DFT-r2SCAN gives Mn2FeZn (Pmm2) a cell volume of 53.28 Å³ and a number of formula units Z of 1. DFT-PBEsol predicts that TaNb3AsP3 (Cm) has a cell volume of 254.8 Å³ and a number of formula units Z of 2. r2SCAN+rVV10+SOC gives Pb3CdTe2S2 (Pmmm) a cell volume V (Z = 1) of 230.6 Å³. SevenNet-0+D3(BJ) (machine-learned potential) gives ordered Ge0.5Si0.5C (P-4m2) a volume of the unit cell (4 atoms) of 44.51 Å³ and a volume per atom of 11.13 Å³. DFT-PBE gives CSi3 (R-3) (remark: doubtful: the cells may differ in a second way, such as a distortion that only some of them made, so their differences needn't come from the stated change) a unit cell volume (hexagonal axes) of 326.3 Å³ and a number of formula units Z of 6. PET-OMat-S (machine-learned potential) gives ZnIn2Te4 (I-42m) a unit-cell volume of 496.0 Å³, a number of formula units Z of 2 and a volume per atom of 35.43 Å³. r2SCAN+SOC predicts that TaNbGe (I4mm) has a cell volume of 102.2 Å³, a number of atoms in the cell of 6 and a volume per atom of 17.04 Å³. DFT-PBE predicts that Sr3TiMoO8 (R3m) has a unit cell volume (hexagonal axes) of 610.8 Å³, a number of atoms in the cell of 39 and a volume per atom of 15.66 Å³. DFT-HSE06 gives Si5Ge3 (Cm) a conventional cell volume of 336.6 Å³ and a number of formula units Z of 2. r2SCAN+rVV10 predicts that In2PbGeTe2 (Cm) has a unit-cell volume of 413.3 Å³ and a number of formula units Z of 2. MACE-MPA-0 (machine-learned potential) gives Co2Ni (Pnma) a unit cell volume of 131.4 Å³ and a number of formula units Z of 4. DFT-r2SCAN gives La2Ni3Ir (R-3m) a unit cell volume (hexagonal axes) of 304.6 Å³ and a number of formula units Z of 3. SevenNet-0 (machine-learned potential) gives cubic YOH (F-43m) a cell volume V (12 atoms) of 149.5 Å³ and a volume per atom of 12.46 Å³. DFT-r2SCAN gives CsGaGeO4 (P63) a unit cell volume of 244.9 Å³, a number of atoms in the cell of 14 and a volume per atom of 17.49 Å³. DFT-r2SCAN predicts that CaOF (C2/m) has a volume of the unit cell of 156.7 Å³ and a number of formula units Z of 4. PET-OMat-S (machine-learned potential) predicts that Cs2NiF6 (Fm-3m) has a unit cell volume (Z = 4) of 742.2 Å³.